Calculated properties

formula  method  remark  ε(0)
amorphous Ge25Ga15Te33Se27  DFT (r2SCAN)  a learned potential made the glass  18.7
a-Zr0.62Hf0.2Si0.18O2  DFT (r2SCAN)  a learned potential made the glass  19.9
a-Ta0.43Hf0.32Y0.25O2.09  DFT (r2SCAN)  a learned potential made the glass  19.464
a-Ge0.53Si0.47O2  DFT (r2SCAN)  a learned potential made the glass  4.79